compound; space group; method; monolayer strain on release from the crystal [%]; basal spacing of the crystal [Å]; shortest interatomic distance between layers [Å]
SiTe2; P-3m1; r2SCAN+rVV10; 0.0; 6.74; 4.15
cadmium dibromide; #186; r2SCAN+rVV10; 0.0; 6.28; 3.90